DFT results

crystal  space group  theory  result
tetragonal Pt$_{8}$Zn$_{6}$Te  P4/mmm  r2SCAN  unit cell volume 230.5 Å³; number of formula units Z 1
trigonal ordered Hg$_{0.5}$Zn$_{0.5}$Se$_{0.5}$Te$_{0.5}$  P3m1  MACE-MPA-0 (machine-learned potential)  unit cell volume 120.8 Å³; number of atoms in the cell 4
monoclinic Ca$_{2}$Ag$_{3}$Zn  Cm  revTPSS  conventional cell volume 263.4 Å³; number of formula units Z 2; volume per atom 21.95 Å³
BaCaCd4As4  Cmmm  SevenNet-0 (machine-learned potential)  volume of the unit cell 523.2 Å³; number of formula units Z 2; volume per atom 26.16 Å³
Pa3Sb4  I-43d  PBEsol  unit-cell volume (Z = 4) 734.7 Å³; volume per atom 26.24 Å³
monoclinic CaPb$_{2}$SnTeS$_{3}$  Pm  HSE06  volume of the unit cell (Z = 1) 222.8 Å³
orthorhombic MnScGaS$_{4}$  Pnma  r2SCAN  unit cell volume (Z = 4) 577.1 Å³
full-Heusler MnIr$_{2}$Si  -  SevenNet-0 (machine-learned potential)  unit cell volume (16 atoms) 215.5 Å³
TmAu3  Pmmn  rVV10  volume of the conventional unit cell (Z = 2) 161.8 Å³; volume per atom 20.22 Å³
orthorhombic Cu₂SeSO₈  Amm2  PET-OMat-S+D3(BJ) (machine-learned potential)  cell volume 279.5 Å³; number of atoms in the cell 24; volume per atom 11.65 Å³
tetragonal ordered Ta$_{0.5}$Nb$_{0.5}$C  P4/mmm  PBE  volume of the conventional unit cell 44.86 Å³; number of atoms in the cell 4
Ge3Si5C5Sn3  P3m1  rev-vdW-DF2  conventional cell volume (Z = 1) 262.7 Å³